First-principles data

When the (1 1 0) surface of clinoenstatite (magnesium metasilicate) (outermost layer 2 O, subsurface 2 Mg, from the bulk band edges) is calculated with HSE06, the surface ionization energy is 8.75 eV.

We ran r2SCAN on the (101) surface of Ba3AlO5 (I4/mcm) and found that its surface ionization energy is 4.78 eV.

When NbS₂Cl₂(0 1 0) (C2/m) (outermost layer 2 Cl, subsurface Nb, from the bulk band edges) is calculated with HSE06, the surface ionization energy is 6.90 eV.

We ran HSE06 on Ba₂LaTaO₆(1 1 1̄) (C2/m) (outermost layer O, subsurface 2 Ba, from the bulk band edges) and found that its surface ionization energy is 4.72 eV.

When Ba₂LaAg₅S₆(3 1 1̄) (C2/m) (outermost layer S, subsurface Ag, from the bulk band edges) is calculated with HSE06, the surface ionization energy is 5.18 eV.

When Hf₃O₃N₂(0 1 0) (Cmcm) (outermost layer 2 O, subsurface 2 Hf, from the bulk band edges) is calculated with HSE06, the surface ionization energy is 6.94 eV.

When the (100) surface of PbTe2 (I4/mcm) (6.9 Å film) is calculated with HSE06, the surface ionization energy is 5.00 eV.

We ran HSEsol on In₃Al₂N₄As(112̄0) (R3m) (5.3 Å thick layer) and found that its surface ionization energy is 5.37 eV.

When LiRhSe₂(101̄0) (P3̄m1) (9.8 Å thick layer) is calculated with HSE06, the surface ionization energy is 5.68 eV.

When C₂₁H₁₃CdNO₄(1 0 0) (P1̄) (outermost layer H (out of C₂H), subsurface 2 C (out of C₂H) and C₂OH, from the bulk band edges) is calculated with r2SCAN+rVV10, the surface ionization energy is 6.27 eV.

We ran r2SCAN on calcite calcium carbonate(101̄1) (outermost layer half a plane of CaO₂, subsurface CO, from the bulk band edges) and found that its surface ionization energy is 6.34 eV.

We ran r2SCAN+rVV10 on the (11-20) surface of MgCdSSe (P3m1) (10.4 Å film) and found that its surface ionization energy is 6.44 eV.

We ran HSE06 on the (1 0 0) surface of SrGeO₃ (strontium germanate) (Pm3̄m) (outermost layer SrO, subsurface GeO₂, from the bulk band edges) and found that its surface ionization energy is 4.29 eV.

When the (112̄0) surface of Ba(BF₄)(PF₆) (P6̄2m) (outermost layer 2 F, subsurface BF₂ and 2 F, from the bulk band edges) is calculated with r2SCAN, the surface ionization energy is 11.27 eV.

When a sheet of BiIn2Sb3Te9 (Cm) (2 layers) is calculated with r2SCAN+D3(BJ), the surface ionization energy is 5.10 eV.

We ran r2SCAN+rVV10 on the (100) surface of SbOF3 (P-1) (ending in F over F and F, from the bulk band edges) and found that its surface ionization energy is 10.11 eV.

When orthorhombic indium tungstate(1 0 0) (outermost layer O, subsurface O and WO, from the bulk band edges) is calculated with r2SCAN, the surface ionization energy is 8.81 eV.

When Ruddlesden-Popper Sr₃Fe₂O₆(1 0 1) (outermost layer FeO, subsurface O, from the bulk band edges) is calculated with HSE06, the surface ionization energy is 5.32 eV.

When an isolated sheet of UB₂O₆ (uranyl metaborate) is calculated with HISS, the ionization potential is 10.11 eV.

We ran HSE06 on the (0001) surface of ScAlCO (R-3m) (ending in half a plane of Sc over O, from the bulk band edges) and found that its surface ionization energy is 2.77 eV.

We ran HSE06 on chalcopyrite MgSnAs₂(1 0 1) (outermost layer half a plane of As, subsurface Mg, As and Sn, from the bulk band edges) and found that its surface ionization energy is 4.90 eV.

We ran r2SCAN on the (112̄0) surface of CaCN₂ (calcium cyanamide) (R3̄m) (outermost layer CaCN₂, subsurface CaCN₂, from the bulk band edges) and found that its surface ionization energy is 4.74 eV.

We ran HSE06 on the (001) surface of InWO4 (P21/c) (ending in O over O and InW, from the bulk band edges) and found that its surface ionization energy is 4.99 eV.

When a sheet of GeBiSbSe4 is calculated with PBEsol, the ionization potential is 5.39 eV.

When laurionite-type barium hydroxide iodide(1 0 0) (outermost layer H, subsurface Ba, from the bulk band edges) is calculated with HSE06, the surface ionization energy is 5.56 eV.

We ran HSE06 on Ba₈Al₁₀O₅(BO₃)₁₂(0 1 0) (P1̄) (outermost layer half a plane of Ba₂O₂, subsurface half a plane of Ba₂O₂ and B, from the bulk band edges) and found that its surface ionization energy is 5.60 eV.

When Hf₂Pd₂InBi(1 0 1) (I4̄2d) (outermost layer Pd, subsurface HfBi, Pd and HfIn, from the bulk band edges) is calculated with r2SCAN, the surface ionization energy is 4.08 eV.

We ran r2SCAN+rVV10 on Cs₂Hg₃Se₄(0 1 0) (Ibam) and found that its surface ionization energy is 5.00 eV.

When the (010) surface of SrAl2S4 (Fddd) (ending in S over 2 Sr, from the bulk band edges) is calculated with HSE06, the surface ionization energy is 5.94 eV.

When In₅As₃S₃(0 1 0) (Pmm2) (outermost layer InAs, subsurface InS, from the bulk band edges) is calculated with HSE06, the surface ionization energy is 5.44 eV.

When CaTi₂F₁₀(1 0 2̄) (C2) (outermost layer F, subsurface F and CaTi₂F₆, from the bulk band edges) is calculated with HSE06, the surface ionization energy is 11.33 eV.

We ran HSE06 on ordered Mg₀.₂₅Cd₀.₇₅O(2 1 0) (P4̄3m) (outermost layer half a plane of MgCd, subsurface O, from the bulk band edges) and found that its surface ionization energy is 6.24 eV.